First-principles data

We ran rVV10 on a sheet of TiTe$_{2}$ (P6$_{3}$mc) (2L) and found that its cleavage energy is 0.5 J m-2.

We ran rVV10 on a sheet of In3Ga3SSe5 (Cm) (1 layer) and found that its cleavage energy is 0.3 J m-2.

We ran HSE06+D3 on a sheet of Sr$_{2}$CaI$_{6}$ (C2/m) (1L) and found that its cleavage energy is 0.1 J m-2.

We ran rVV10 on a sheet of CdAt$_{2}$ (R$\bar{3}$m) (4L) and found that its cleavage energy is 0.3 J m-2.

We ran rVV10 on a sheet of BiSb2Te4 (R-3m) (2 layers) (remark: doubtful: differences from other cells or methods may come from unequal k-meshes, smearings or other settings) and found that its cleavage energy is 0.5 J m-2.

We ran rVV10 on a sheet of TaW$_{2}$SnS$_{8}$ (Cm) (1L) and found that its cleavage energy is 0.4 J m-2.

We ran PET-OMat-S+D3(BJ) (machine-learned potential) on a sheet of ordered In$_{2}$S$_{1.5}$Se$_{1.5}$ (Pm) (1L) and found that its cleavage energy is 0.4 J m-2.

We ran rVV10 on a sheet of TaMoS$_{2}$Se$_{2}$ (Pmc2$_{1}$) (4L) and found that its cleavage energy is 0.5 J m-2.

When a sheet of MoVS$_{3}$Se (Pm) (2L) is calculated with rVV10, the cleavage energy is 0.5 J m-2.

We ran rVV10 on a sheet of ordered GaSe$_{0.5}$S$_{0.5}$ (Pm) (2L) and found that its cleavage energy is 0.3 J m-2.

We ran r²SCAN+D3(BJ)-ATM on a sheet of ZrSnS$_{3}$Se (Pmn2$_{1}$) (1L) and found that its cleavage energy is 0.2 J m-2.

When a sheet of Zr$_{3}$TaSe$_{8}$ (R$\bar{3}$m) (2L) is calculated with rVV10, the cleavage energy is 0.4 J m-2.

When a sheet of GeP (R3m) (4 layers) is calculated with r²SCAN+D3(BJ), the cleavage energy is 0.3 J m-2.

When a sheet of Tl2O (R-3m) (1 layer) is calculated with DFT (LDA), the cleavage energy is 0.3 J m-2.

We ran r²SCAN+D3(BJ)-ATM on a sheet of W3Mo2S5Se5 (Cm) (1 layer) and found that its cleavage energy is 0.3 J m-2.